First-principles data

At the r2SCAN+rVV10 level, suredaite (PbSnS3) (temp. 600 K) shows a frequency below which heat is carried in 100 nm grains (50%) of 43 cm-1 and a frequency below which heat is carried in 100 nm grains (90%) of 144 cm-1.

At the r²SCAN level, the (310) B2 Ni2 Y1 surface in C2/c (terminated by NiB2 over Y) shows a tensile surface stress averaged over directions of 2.3 N/m.

At the r2SCAN+rVV10 level, rhombohedral RbDyO2(10-14) grown on tetragonal CuGaSe2(101) shows a work of separation of 0.558 J/m², a shortest distance across of 1.80 Å and an interface dipole of -1.89 eV.

At the r²SCAN level, Y1 Zn3 in Pnma shows a permittivity at 633 nm (ε1) of -1.7 and a permittivity at 633 nm (ε2) of 20.

At the r²SCAN level, La(CO3)F (lanthanum carbonate fluoride) in P-62m (remark: signs depend on the cell's orientation) shows a piezoelectric stress coefficient (e11) of -0.80 C/m².

At the r²SCAN level, InGa3O6 in Cm shows a net magnetic moment of 0.0 μB/atom.

At the r2SCAN+rVV10 level, CrB-type TaB(111) grown on orthorhombic perovskite NaMgF3(001) (remark: this method failed a lab check: work of separation) shows a work of separation of 0.973 J/m².

According to r²SCAN, In7 Te1 in Fm-3m has a formation energy of 0.0 eV/atom.